[r2SCAN] (001) Y5Ge4 surface in Cmce, orthorhombic: specific surface energy = 1.10 J/m²